AuF [Pnma] (at 600 K) was studied in r2SCAN+rVV10, where its single-grain lattice thermal conductivity κl (a axis, 100 nm grain) equals 1.1 W/m·K, its single-grain lattice thermal conductivity κl (b axis, 100 nm grain) equals 8.4 W/m·K and its phonon thermal conductivity in the c direction inside one 100 nm grain equals 0.86 W/m·K. AsP3 [Pm] was studied in r2SCAN+rVV10, where its elastic stiffness C46 equals 3.3 GPa. Within r2SCAN, Hg2VO7P [Cm] is found to have a heat of formation of -1.73 eV/atom. The (110) surface of C15 YIr2 [Fd-3m] (ending in half a plane of Ir over YIr) was studied in r2SCAN, where its outward relaxation of surface Ir atoms relative to the slab center equals -0.21 angstrom. Within r2SCAN, Pt2ZnSe3 [P-3m1] is found to have a Fermi-level DOS including spin-orbit effects of 0.09 per eV per atom. Y5RhPd4 [P4/mmm] was studied in r2SCAN, where its Fermi-level DOS projected onto Y 4d orbitals (per eV per Y atom) equals 0.60, its Fermi-level DOS projected onto Rh 4d orbitals (per eV per Rh atom) equals 0.63 and its Fermi-level DOS projected onto Pd 4d orbitals (per eV per Pd atom) equals 0.16. Fe4O3F5 [Cmcm] was studied in r2SCAN+U shifted to the HSE06 gap, where its RI at 589 nm (along a) equals 1.79, its refractive index n along [010] at λ = 589 nm equals 2.25 and its refractive index along the c axis at 589 nm equals 1.92. La2Mo3O12 [C2/c] was studied in r2SCAN, where its average LO phonon energy equals 52 meV.